## 10H-SiC [P3m1], titanium on the silicon site, site 1c at 2/3 1/3 0.9, in the growth that favours it most
r2SCAN with HSE06 band edges results
formation energy with Fermi level in mid gap: 2.24 eV

## pseudobrookite MgTi$_2$O$_5$, aluminum on the magnesium site, in the growth that favours it most
r2SCAN with HSE06 band edges results
remark: further charges may be stable
formation energy with Fermi level in mid gap: -1.42 eV